DFT results

With MS-B86bl, we obtain for PdY in Cmcm a density of states N(E) averaged over approximately E$_{F}$ ± 0.2 eV of 0.666 states/eV per atom.

Calculations on Dy$_2$FeSi$_2$ in C2/m, No. 12 with r2SCAN meta-GGA yield a mean atomic volume of 19.3 Å³/atom.